{"compound": "NaRhGeO4", "space_group": "Imma", "method": "HSE06", "theoretical band gap [eV]": 3.44}